* In3GaAs2NSb (Cm): SCAN+rVV10 (remark: doubtful: it includes the strain energy of another functional's geometry) ΔH_mix relative to In3GaAs3Sb (Cm) and In3GaN3Sb (Cm) 127.6 meV atom⁻¹